We ran DFT (r2SCAN) on NbPV (Pnma, orthorhombic) and found that its cell volume V (Z = 4) is 167.3 Å³ and its volume per atom is 13.94 Å³.

We ran r²SCAN+U on YMg30MnO32 (P4/mmm) and found that its cell volume V is 617.0 Å³ and its number of atoms in the cell is 64.

When AgAuNa2Te2 (P-6m2, hexagonal) is calculated with DFT (PBEsol), the cell volume V is 155.1 Å³, the number of atoms in the cell is 6 and the volume per atom is 25.85 Å³.

When Nb3Co4Ag (P3m1) is calculated with PET-OMat-S (machine-learned potential), the cell volume V (Z = 1) is 118.2 Å³ and the volume per atom is 14.77 Å³.

When GaISe (C2/m, monoclinic) is calculated with rVV10, the cell volume V is 382.6 Å³, the number of formula units Z is 4 and the volume per atom is 31.88 Å³.

We ran DFT (r2SCAN) on TaRu5Si4 (P4/mmm) and found that its cell volume V is 130.0 Å³ and its number of atoms in the cell is 10.

When CoGe (Pnma) is calculated with DFT (r2SCAN), the cell volume V is 104.5 Å³, the number of atoms in the cell is 8 and the volume per atom is 13.06 Å³.

When S4Sn3Sr (Pm, monoclinic) is calculated with DFT (r2SCAN), the cell volume V (8 atoms) is 204.4 Å³.